Simulation summary

Compound, Symmetry, Method, Unit cell volume (10 atoms) [Å³], Volume per atom [Å³]
BaMn₂P₂, I4/mmm, r²SCAN+rVV10, 209.4, 20.94